WMoSSe3 (C2/m) by r²SCAN+D3(BJ) => cell volume V (24 atoms) 477.6 Å³
InBSb2 (R3m) by LDA => cell volume V (hexagonal axes, 12 atoms) 299.9 Å³
CuBrCl₄ (C2/c) by r²SCAN+rVV10 => cell volume V (24 atoms) 669.6 Å³
chalcopyrite CuInS2 (I-42d) by r²SCAN+rVV10 => cell volume V (16 atoms) 334.9 Å³, volume per atom 20.93 Å³
PbWF₆ (P312) by r2SCAN => cell volume V 135.6 Å³, number of formula units Z 1, volume per atom 16.95 Å³
Heusler Pd₂TiSn by r2SCAN => cell volume V (Z = 4) 264.3 Å³
SrCuSb₂O₅ (R3̄) by r2SCAN => cell volume V (hexagonal axes) 2514 Å³, number of atoms in the cell 162
InGaSe₃ (Cmc2₁) by HSE06+D3(BJ) => cell volume V 490.4 Å³, number of formula units Z 4
Cr₂GeSb₄O₁₃ (Cc) by r²SCAN+U => cell volume V 956.8 Å³, number of atoms in the cell 80
simple cubic elemental tin by LDA => cell volume V 26.99 Å³, number of atoms in the cell 1
Bi4SeTe5 (R-3m) by rVV10 => cell volume V (hexagonal axes) 1051 Å³, number of formula units Z 3
BaSrPd₂Rh₄In₈ (P2/m) by HSE06 => cell volume V 358.5 Å³, number of formula units Z 1, volume per atom 22.41 Å³
cubic dicalcium stannide by r2SCAN => cell volume V (Z = 4) 429.4 Å³
WSTe (P6̄m2) by rVV10 => cell volume V (6 atoms) 133.5 Å³
K₂Mn₃S₄ (P2/c) by r2SCAN => cell volume V (18 atoms) 421.7 Å³
hexagonal antiperovskite Ba₃NBi by HISS => cell volume V (Z = 2) 341.6 Å³
Ba₃Ag₂As₄ (C2/m) by r²SCAN+rVV10 => cell volume V 501.8 Å³, number of formula units Z 2
VMo₂N₃ (P6̄m2) by PBE => cell volume V 58.50 Å³, number of formula units Z 1
Ru₂Co₂Ni₃ (Cmmm) by PBEsol => cell volume V (14 atoms) 159.9 Å³
GdCuOSe (P4/nmm) by PBE => cell volume V (Z = 2) 136.1 Å³
molysite (iron trichloride) by r²SCAN+rVV10 => cell volume V (hexagonal axes, Z = 6) 548.2 Å³
NaCuHgSnSe₄ (I4̄) by PBEsol => cell volume V 430.6 Å³, number of atoms in the cell 16
MgAgGaS₃ (Cm) by r²SCAN+D3(BJ) => cell volume V (12 atoms) 259.3 Å³
CsCl-type LaCd by PBEsol => cell volume V (Z = 1) 57.62 Å³, volume per atom 28.81 Å³
Al4SbAs3 (P-43m) by PBEsol => cell volume V 195.5 Å³, number of formula units Z 1
Cs2SnSb2 (Ibam) by r²SCAN+rVV10 => cell volume V 929.2 Å³, number of formula units Z 4, volume per atom 46.46 Å³
Na₂OsBr₆ (Fm3̄m) by PBEsol => cell volume V (36 atoms) 1012 Å³, volume per atom 28.10 Å³
Co₄Zn₃ (I4/mmm) by r2SCAN => cell volume V 166.3 Å³, number of formula units Z 2, volume per atom 11.88 Å³
PtZn₅ (C2/m) by r2SCAN => cell volume V 167.6 Å³, number of formula units Z 2, volume per atom 13.97 Å³
ZrTi₂N₃ (R32) by r2SCAN => cell volume V (hexagonal axes, Z = 6) 373.3 Å³, volume per atom 10.37 Å³
GaAl₄N₅ (Imm2) by PBEsol => cell volume V 213.1 Å³, number of formula units Z 2
PtSi (Pm-3m) by TM => cell volume V 28.09 Å³, number of formula units Z 1